First-principles data

MgZn5N4 [C2, No. 5]
functional: HSE
magnetization M: 0.00 Bohr magnetons per atom

Y6FeSb2 [P-62m, No. 189]
functional: GGA-PBEsol
magnetization M: 0.03 Bohr magnetons per atom

bismuth chromite [Pnma, No. 62]
functional: r2SCAN+U
magnetization M: 0.00 Bohr magnetons per atom
measured: BiCrO3 (C2/c): saturation moment per atom 0.01 μB (in a saturating field, approximate weak net moment of antiferromagnet, below 120 K)

CuRhO2 [P3m1, No. 156]
functional: r2SCAN+U
magnetization M: 0.00 Bohr magnetons per atom

Zn2Ti3O8 [P31c]
functional: r2SCANh
magnetization M: 0.00 Bohr magnetons per atom

Dy2ScAlTeSe5 [Cm, No. 8]
functional: r2SCAN+D4
remark: 4f moments left out
magnetization M: 0.00 Bohr magnetons per atom

HfZrFeRh [F-43m, No. 216]
functional: r²SCAN
magnetization M: 0.27 Bohr magnetons per atom

Rb2InGe4As7 [Cm, No. 8]
functional: r²SCAN
magnetization M: 0.00 Bohr magnetons per atom

KPt2AgAu2 [Cmmm, No. 65]
functional: r²SCAN
magnetization M: 0.00 Bohr magnetons per atom

rubidium stannate [Cmcm, No. 63]
functional: HSE
magnetization M: 0.00 Bohr magnetons per atom

MnV2S2Se2 [C2/m, No. 12], spins parallel
functional: GGA-PBEsol
magnetization M: 0.36 Bohr magnetons per atom

ikunolite (Bi4S3)
functional: r2SCAN+D4
magnetization M: 0.00 Bohr magnetons per atom